Computed values

Q: What does r²SCAN+rVV10 with HSE06 band edges give for the H_i defect in Tl2SiS3 (P-1) (in the growth limit that most favours this defect)?
A: The E_form at the VBM (q = +1) is 0.05 eV and the E_form at the VBM (q = -1) is 2.77 eV.

Q: What does r²SCAN give for Zr5TiIn6 (Immm)?
A: The Zr 4d projected DOS at the Fermi level (states/eV per Zr atom) is 0.88, the Ti 3d projected DOS at the Fermi level (states/eV per Ti atom) is 0.98, the In 5s projected DOS at the Fermi level (states/eV per In atom) is 0.024 and the In 5p projected DOS at the Fermi level (states/eV per In atom) is 0.17.

Task: estimate the r²SCAN result for ZrV2Al5 (I4/mmm).
Answer: real dielectric function ε_1(633 nm) 3.1 and ε″(633 nm) 23

Task: estimate the r²SCAN+U result for the (100) surface of dinickel orthosilicate (Fd-3m) (terminated by half a layer of Ni2O4, with Si, Ni2O4, Si, Ni2O4, Si, Ni2O4 and Si beneath).
Answer: outward displacement of the outermost O atoms relative to the slab centre 0.07 angstrom and outward displacement of the outermost Ni atoms relative to the slab centre -0.14 angstrom

Q: What does HSE give for SrZn3Ti4O12 (Im-3)?
A: The calculated bandgap energy is 3.55 eV.

Task: estimate the r²SCAN+rVV10 result for FrNaCdS2 (I-4m2).
Answer: mean Fr Bader volume 41.8 Å^3, mean Na Bader volume 8.4 Å^3, mean Cd Bader volume 21.4 Å^3 and mean S Bader volume 34.1 Å^3

Task: estimate the r²SCAN result for Na2BeSiSe4 (I-4).
Answer: theoretical density 3.53 g/cc, energy above the convex hull of competing phases 26 meV atom⁻¹ and E_coh 3.56 eV per atom

Task: estimate the r²SCAN result for CeMg5Ru2 (P42/ncm).
Answer: Drude plasma frequency 1.54 eV, root-mean-square Fermi velocity 2.43 ×10⁵ m/s, figure of merit ρ_0λ 56.2 ×10⁻¹⁶ Ω m², minimum plasma energy ħω_p 1.28 eV, max. plasma freq. 1.65 eV and product of resistivity and electron mean free path along the most favourable axis 49.3 ×10⁻¹⁶ Ω m²

Q: What does r²SCAN give for AgPdTe2 (Pmma)?
A: The volume per atom is 23.5 Å³/atom.

Q: What does r²SCAN+rVV10 give for Ba2IrAgN (P4/mmm)?
A: The compression modulus is 69 GPa.

Q: What does r²SCAN give for Ti4CN (P2/m)?
A: The main component V_zz of the EFG tensor at C is 0.21 ×10²¹ V/m², the carbon electric field gradient (EFG) asymmetry parameter is 0.39, the main component V_zz of the EFG tensor at N is -0.25 ×10²¹ V/m², the nitrogen electric field gradient (EFG) asymmetry parameter is 0.08, the magnitude of the N quadrupole coupling constant is 0.122 MHz and the highest N NQR frequency is 0.094 MHz.

Task: estimate the r²SCAN+rVV10 shifted to the HSE06 gap result for RbPbI2F (P4/mmm).
Answer: ordinary-ray index of refraction at a wavelength of 589 nm 2.73 and c-axis refractive index at 589 nm 1.85